r²SCAN with HSE06 band edges run on RuGa2 in Fddd finished: p-type Fermi-level pinning energy relative to the valence band maximum = -1.04 eV, EC − EF at the n-type dopability limit = 0.11 eV
r²SCAN with HSE06 band edges run on pseudowollastonite (calcium metasilicate) in C2/c, monoclinic (remark: only lower bounds) finished: p-type Fermi-level pinning energy relative to the valence band maximum = 1.12 eV
r²SCAN with HSE06 band edges run on cubic calcium fluoride (remark: only lower bounds) finished: p-type Fermi-level pinning energy relative to the valence band maximum = 0.40 eV, EC − EF at the n-type dopability limit = 0.19 eV
r²SCAN with HSE06 band edges run on ZnMgSeS in R3m, rhombohedral finished: p-type Fermi-level pinning energy relative to the valence band maximum = -0.17 eV, EC − EF at the n-type dopability limit = -0.12 eV